- TaAcO4 (space group #29): DFT (r2SCAN) theoretical bandgap 3.95 eV
- Si2SSe3 (space group C2/m), C2/m order with 50% unlike pairs: HSE06+D3 theoretical bandgap 3.20 eV
- HfSnPt2S8 (space group C2/m), C2/m order with 67% unlike pairs: DFT (r2SCAN) theoretical bandgap 0.78 eV
- W3SiC (space group Cmcm): hybrid DFT (HSE06) theoretical bandgap 0.00 eV
- RhRu (space group #141): HSE12s+SOC theoretical bandgap 0.00 eV
- In2MnZnBr6 (space group #1): hybrid DFT (HSE06) theoretical bandgap 4.02 eV
- IrLiS2 (space group #164): rev-vdW-DF2 theoretical bandgap 1.10 eV
- PdRhSb (space group #129): hybrid DFT (HSE06) theoretical bandgap 0.00 eV
- chalcopyrite-type zinc silicon phosphide: r²SCANh theoretical bandgap 2.03 eV [measured: band gap 2.1 eV (chalcopyrite)]
- Zn3TiZr5 (space group #193): DFT (r2SCAN) theoretical bandgap 0.00 eV
- ScKFr2Br6 (space group #225): hybrid DFT (HSE06) theoretical bandgap 4.69 eV
- Ir3Ni (space group P4/mmm): PBEsol+DMFT theoretical bandgap 0.00 eV